DFT results

We ran r2SCAN+rVV10 on Rb₂BrF₃ in C2/m and found that its volume of the conventional unit cell is 272.4 Å³ and its number of formula units Z is 2.
When MgCdZn2O4 in Cm is calculated with GGA-PBE, the volume of the conventional unit cell is 214.0 Å³, the number of formula units Z is 2 and the volume per atom is 13.37 Å³.
We ran r²SCAN on Ta7C in P63/mmc and found that its volume of the conventional unit cell (Z = 2) is 270.4 Å³ and its volume per atom is 16.90 Å³.
We ran vdW-DF-cx on stage-2 lithiated graphite (LiC₁₂) and found that its volume of the conventional unit cell is 112.4 Å³ and its number of atoms in the cell is 13.
When ErSi in Cmcm is calculated with HSEsol, the volume of the conventional unit cell (8 atoms) is 162.3 Å³.
When ordered Sn₀.₅Si₀.₅O₂ in P2₁/c is calculated with rigid-ion Morse (force field), the volume of the conventional unit cell is 120.8 Å³ and the number of atoms in the cell is 12.
When ZrLa₄N₅ in I4 is calculated with r²SCAN, the volume of the conventional unit cell is 344.8 Å³, the number of atoms in the cell is 20 and the volume per atom is 17.24 Å³.
We ran r²SCAN on SrAs₂Se₂S₂ in P1 and found that its volume of the conventional unit cell is 198.1 Å³ and its number of atoms in the cell is 7.
We ran EAM (force field) on CuPt₂ in P6₃/mmc and found that its volume of the conventional unit cell (6 atoms) is 81.26 Å³ and its volume per atom is 13.54 Å³.
When Fe2P2O7 in P21/c is calculated with r2SCAN+U, the volume of the conventional unit cell is 244.0 Å³ and the number of formula units Z is 2.
We ran r²SCAN on CaAl2Si2-type Mg₂BaAs₂ in P3̄m1 and found that its volume of the conventional unit cell is 134.8 Å³, its number of atoms in the cell is 5 and its volume per atom is 26.96 Å³.
We ran DFT-LDA on YPtSn in P63mc and found that its volume of the conventional unit cell is 126.6 Å³ and its number of atoms in the cell is 6.